PBEsol+DMFT gives Ca$_{2}$Ni$_{4}$AgSb$_{3}$ (P-4m2) (at the lattice parameters of Ca$_{2}$Pd$_{4}$AgSb$_{3}$) a Sommerfeld parameter γ of 28.80 mJ/(mol K²).

PBEsol+DMFT predicts that gamma-CuTi-type TiAg (uniaxially strained by +1.6% along [110]) has a Sommerfeld parameter γ of 1.784 mJ/(mol K²).

PBEsol+DMFT predicts that CoNi2In2 (P3m1) has a Sommerfeld parameter γ of 28.630 mJ/(mol K²).

r2SCAN gives Y4ZnAl3 (P4/mmm) an energy above hull (E$_{hull}$) of 22 meV per atom, an energy of cohesion of 4.03 eV per atom, a total density of states (TDOS) at E$_{F}$ of 0.42 per eV per atom, a bare electronic specific heat coefficient γ of 8.00 mJ/(mol K²) and a ρ$_{calc}$ of 4.49 g/cm^3.

r2SCAN predicts that CoGa$_{2}$S$_{4}$ (I-42m) has a 50 K vibrational entropy of 16.8 J/(mol K), a 100 K vibrational entropy of 56.7 J/(mol K), a 200 K vibrational entropy of 133.0 J/(mol K), a 298 K vibrational entropy of 191.1 J/(mol K), a 600 K vibrational entropy of 305.9 J/(mol K) and a 1000 K vibrational entropy of 393.4 J/(mol K).

r2SCAN gives PtAg$_{4}$Au$_{7}$ (P-1) an energy above hull (E$_{hull}$) of 12 meV per atom, an energy of cohesion of 3.48 eV per atom, a total density of states (TDOS) at E$_{F}$ of 0.24 per eV per atom, a bare electronic specific heat coefficient γ of 6.8 mJ/(mol K²), a ρ$_{calc}$ of 16.15 g/cm^3 and a formation energy per atom including spin-orbit coupling of -0.051 eV per atom.

PBEsol+DMFT gives TaNbIr$_{6}$ (P-6m2) (superlattice with a 1 + 1 repeat) a Sommerfeld parameter γ of 6.320 mJ/(mol K²).

r2SCAN predicts that Sr2CaO3 (P-3m1) has a C$_{v}$(50 K) of 21.0 J/(mol K), a C$_{v}$(100 K) of 66.0 J/(mol K), a C$_{v}$(200 K) of 115.2 J/(mol K), a C$_{v}$(298 K) of 132.0 J/(mol K), a C$_{v}$(600 K) of 144.6 J/(mol K) and a C$_{v}$(1000 K) of 147.6 J/(mol K).